Calculated properties

Compound  Symmetry  Theory  11 component of the elastic stiffness tensor in Voigt notation [GPa]  12 component of the elastic stiffness tensor in Voigt notation [GPa]  13 component of the elastic stiffness tensor in Voigt notation [GPa]  33 component of the elastic stiffness tensor in Voigt notation [GPa]  44 component of the elastic stiffness tensor in Voigt notation [GPa]  66 component of the elastic stiffness tensor in Voigt notation [GPa]
HfS  I4_1md  r²SCAN  291  107  97.2  268  103  150